Simulation summary

Calculations on SnGeSi₂O₈ (Imm2) with DFT (PBE) yield a cell volume of 232.2 Å³ and a number of formula units Z of 2. With rVV10, we obtain for Ga₅InSe₅S (Cm) a unit-cell volume of 621.1 Å³ and a number of atoms in the cell of 24. With DFT (r2SCAN), we obtain for Y2FeH6 (Fm-3m) a cell volume V (Z = 4) of 332.3 Å³ and a volume per atom of 9.230 Å³. With PET-OMAD-S+D3(BJ) (machine-learned potential), we obtain for Al₄InP₄As (R3m) a conventional cell volume (hexagonal axes) of 638.9 Å³ and a number of formula units Z of 3. With DFT (PBEsol), we obtain for Zn₁₃Ni (C2/m) a unit-cell volume (28 atoms) of 383.2 Å³ and a volume per atom of 13.69 Å³. With DFT (r2SCAN), we obtain for CrNbCSi (Pmm2) a unit cell volume (Z = 1) of 49.50 Å³. Calculations on Au2Cr2O7 (C2/m) with DFT (r2SCAN) yield a cell volume of 328.1 Å³ and a number of formula units Z of 2. With r2SCAN+U, we obtain for Pu₂LaF₁₁ (Ibam) a volume of the unit cell of 1002 Å³ and a number of formula units Z of 4. With DFT (r2SCAN), we obtain for Ni₂CoPtSi₂ (P4mm) (remark: doubtful: a missing or small moment may come from starting with too little spin, or none) a volume of the unit cell (Z = 1) of 71.21 Å³ and a volume per atom of 11.87 Å³. Calculations on Ga₂LiKCs₄F₁₂ (R-3m) with DFT (r2SCAN) yield a volume of the unit cell (hexagonal axes) of 1054 Å³ and a number of formula units Z of 3. With r2SCAN+rVV10, we obtain for C₁₄H₁₅BrN₂O (P2₁) a unit cell volume of 644.8 Å³, a number of atoms in the cell of 66 and a volume per atom of 9.770 Å³. With PBE+D3(BJ), we obtain for GaInSb2 (P3m1) a volume of the conventional unit cell of 127.0 Å³, a number of formula units Z of 1 and a volume per atom of 31.74 Å³. Calculations on PdHf₂ (I4/mmm) with DFT (r2SCAN) yield a unit-cell volume (6 atoms) of 115.6 Å³. With DFT (r2SCAN), we obtain for AcCdSi (Imma) a cell volume (Z = 4) of 319.6 Å³ and a volume per atom of 26.63 Å³. With DFT (r2SCAN), we obtain for BiBa₄S₂ (Cmcm) a unit cell volume (Z = 4) of 1110 Å³. Calculations on SnZnO₂ (Imma) with DFT (PBEsol) yield a cell volume V (Z = 4) of 268.9 Å³. Calculations on Ru₃WTi₄ (P4/mmm) with HSEsol yield a volume of the conventional unit cell of 114.7 Å³ and a number of formula units Z of 1. With DFT (r2SCAN), we obtain for Hf4InGaC2 (Pmma) a conventional cell volume of 270.9 Å³ and a number of formula units Z of 2. With PET-OMAD-S (machine-learned potential), we obtain for CsRbSnI4Br2 (I-4m2) a unit cell volume (18 atoms) of 716.1 Å³ and a volume per atom of 39.78 Å³. With r2SCAN+rVV10, we obtain for Rh₅Ta₁₀H₄ (P4₂/mnm) a cell volume V of 511.9 Å³ and a number of formula units Z of 2. Calculations on TlO (I4/mmm) with DFT (PBEsol) yield a cell volume (8 atoms) of 161.4 Å³. Calculations on CrWMn₆ (Amm2) with DFT (r2SCAN) (remark: doubtful) yield a volume of the conventional unit cell (Z = 2) of 210.3 Å³. With hybrid DFT (HSE06), we obtain for GaBN₂ (R-3m) a unit cell volume (hexagonal axes) of 120.7 Å³ and a number of atoms in the cell of 12. Calculations on Ga₂AuTe₄ (P-42m) with r2SCAN+rVV10 yield a volume of the unit cell (Z = 1) of 212.5 Å³ and a volume per atom of 30.35 Å³.